Computed values

According to r2SCAN+rVV10, Pm-3m FeRh(111) on R-3m Sb2Te2Se(0001) has a smallest cross-interface atomic separation of 2.69 Å and an interface dipole Δ of 0.52 eV.
According to r2SCAN with the coupling to phonons, V4TiC5 [R-3m] (spin-orbit: if heavy) has a r2SCAN electronic specific heat coefficient γ, including any spin-orbit correction of 15.13 mJ/(mol K²).
According to rev-vdW-DF2, SnCuSbSe3 [P21/m] has a theoretical largest energy gap near the Fermi level of 0.353 eV and a theoretical HOMO-LUMO gap of 0.353 eV.
At the HSE06 + SOC level, electrons in SrHfSiO5 [C2/c] shows a max. power factor/τ (T = 300 K) of 3.5 ×10¹⁰ W/(m K² s), a max. power factor/τ (T = 600 K) of 11 ×10¹⁰ W/(m K² s) and a max. power factor/τ (T = 900 K) of 20 ×10¹⁰ W/(m K² s).
At the r2SCAN level, Ti2MoGa3 [Cmmm] (remark: metallic, and in good metals electrons carry most of the heat) shows a bulk/shear modulus ratio of 1.89, a longitudinal sound velocity of 5.87 km s⁻¹, a transverse speed of sound of 3.27 km s⁻¹, a mean sound velocity vm of 3.64 km s⁻¹, a Debye temperature of 436 K and a minimum lattice thermal conductivity of 1.1 W/m·K.
According to r2SCAN with HSE06 band edges, the point defect F_Se in olivine-type Mg2SiSe4 (multiplicity 4, Wyckoff letter c, fractional position 0.41, 0.25, 0.26) has a (1+/1-) charge transition level above the VBM of 1.99 eV and a (1+/1-) charge transition level below the CBM of 1.08 eV.
According to r2SCAN with HSE06 band edges, Li on Ca's site in CaMg3(CO3)4 [R32] (remark: further charges may be stable) has an emission FWHM at 300 K for electron capture in charge state 0 of 0.87 eV.
At the r2SCAN level, W4Nb2Ta3 [C2/m] shows a ρλ along the worst axis of 10.1 ×10⁻¹⁶ Ω m².
According to G0W0 with spin-orbit coupling, Be3MgTe4 [C2] has a theoretical band-gap energy of 3.1 eV.
At the r2SCAN level, Th2N2Te [I4/mmm] shows a √⟨u²⟩ per Cartesian component for Th at 0 K of 0.027 Å, a √⟨u²⟩ per Cartesian component for N at 0 K of 0.054 Å and a √⟨u²⟩ per Cartesian component for Te at 0 K of 0.042 Å.
According to r2SCAN, Al2ZnSe2S2 [Pm] has a Zn-site Vzz of 3.80 ×10²¹ V/m², an electric field gradient asymmetry η at the zinc nucleus of 0.59, a size of the Zn NMR quadrupolar coupling CQ of 11.2 MHz and a maximum zinc nuclear quadrupole resonance (NQR) frequency of 3.17 MHz.
According to r2SCAN, against HSE06's band edges, the point defect P_S in Ga2S3 [Cmc21] has an EC − ED of 2.69 eV, an energy of the defect's acceptor level (E_VBM = 0) of 1.12 eV, a depth of the defect's deepest level from the nearer band edge of 1.12 eV, a defect emission peak energy of 1.61 eV and a classical capture barrier of 1.05 eV.